Computed values

| compound | space group | case | functional | remark | result |
|---|---|---|---|---|---|
| ZnAu$_2$V | P4/mmm | - | r2SCAN meta-GGA | - | magnetization M 0.00 μB/atom |
| CaMg2In9 | P4/mmm | - | r2SCAN meta-GGA | - | unscreened intraband plasma energy 7.06 eV; minimum unscreened plasma energy over polarizations 6.45 eV; lowest plasmon energy 11.40 eV; negative of the ratio of the real to the imaginary part of the permittivity at 633 nm 2.2; solar absorptance of an opaque sample 13 %; T$_{lum}$ (film thickness 10 nm) 18 % |
| Ir$_9$V$_2$Ti | P4/mmm | - | r2SCAN meta-GGA | metallic, and in good metals electrons carry most of the heat | bulk-to-shear modulus ratio 1.54; speed of sound (longitudinal) 5.82 km/s; transverse acoustic velocity 3.44 km/s; average acoustic velocity 3.81 km/s; Debye temperature θ$_D$ 471 K; minimum phonon thermal conductivity 1.2 W m⁻¹ K⁻¹ |
| Ba$_4$P$_2$S | Fd$\bar{3}$m | - | r2SCAN+rVV10 | - | V/N 41.8 Å³/atom |
| solid hydrogen peroxide (HO) | - | pressure: 8 GPa | vdW-DF-cx | - | minimum optical phonon frequency ω$_{min}$ at the Γ point (imaginary modes negative) 135.8 cm^-1 |
| W$_3$Nb$_2$HfMgLi$_2$O$_{18}$ | P1 | - | r2SCAN meta-GGA | - | clamped-ion dielectric permittivity ε(∞) 4.84; frequency of the lowest Γ-point optical mode 80 cm^-1; highest phonon frequency at Γ with the non-analytical term correction 977 cm^-1; mean infrared-active phonon frequency 178 cm^-1 |
| AgK$_2$LiO$_2$ | I4/mmm | - | DFT (PBEsol) | - | minimum optical phonon frequency ω$_{min}$ at the Γ point (imaginary modes negative) 111.2 cm^-1; orientation-averaged phonon thermal conductivity at 300 K 5.190 W m⁻¹ K⁻¹; lattice contribution to the thermal conductivity normal to the c axis at 300 K 2.536 W m⁻¹ K⁻¹; c-axis component of the lattice thermal conductivity tensor at 300 K 10.50 W m⁻¹ K⁻¹; orientation-averaged phonon thermal conductivity at 300 K for isotopically pure material 5.244 W m⁻¹ K⁻¹; average high-frequency dielectric constant 3.513 |
| delafossite CrAgO$_2$ | - | - | r2SCAN+U | - | avg. on-site spring constant k of Ag 138 N/m; avg. on-site spring constant k of Cr 375 N/m; avg. on-site spring constant k of O 237 N/m |